{"compound": "Sr₂CoScPO₃", "space_group": "P4/nmm", "method": "r2SCAN", "Sr 4d PDOS at EF (states/eV/Sr atom)": 0.054, "Co 3d PDOS at EF (states/eV/Co atom)": 0.42, "Sc 3d PDOS at EF (states/eV/Sc atom)": 0.009, "P 3p PDOS at EF (states/eV/P atom)": 0.25, "O 2p PDOS at EF (states/eV/O atom)": 0.004}